| compound | space group | theory | result |
|---|---|---|---|
| Ba2Sr2MgCdMo2O12 | R-3 | r²SCAN+rVV10 | unit cell volume (hexagonal axes, 60 atoms) 797.4 Å³ |
| NaSb | P4/mmm | r²SCAN+rVV10 | unit cell volume 50.50 Å³; number of formula units Z 1 |
| Ag5Cu | Pmmm | DFT-PBEsol | unit cell volume (Z = 1) 95.00 Å³; volume per atom 15.83 Å³ |
| cubic CsPbBr3 | Pm-3m | DFT-PBEsol | unit cell volume 201.5 Å³; number of atoms in the cell 5 |
| La2Ir9Pb3B4 | P6/mmm | DFT (r2SCAN) | unit cell volume 294.3 Å³; number of atoms in the cell 18; volume per atom 16.35 Å³ |
| struvite-type RbMgPO4·6H2O | - | r²SCAN+rVV10 | unit cell volume (Z = 2) 462.0 Å³ |
| BeZn3S2Se2 | Amm2 | r²SCAN+rVV10 | unit cell volume (Z = 2) 312.1 Å³ |
| CaPd2O4 | I41/a | DFT (r2SCAN) | unit cell volume 339.9 Å³; number of atoms in the cell 28 |
| WTiSi2 | Pmn21 | DFT (LDA) | unit cell volume 112.1 Å³; number of atoms in the cell 8 |
| TaVW2C3 | R3m | PET-OMat-S (machine-learned potential) | unit cell volume (hexagonal axes, Z = 3) 238.0 Å³; volume per atom 11.33 Å³ |
| NaAg3TiSe4 | P-43m | DFT (r2SCAN) | unit cell volume (Z = 1) 243.0 Å³ |
| Eu2Pd4CuAu | P4/mmm | DFT (r2SCAN) | unit cell volume 143.9 Å³; number of atoms in the cell 8 |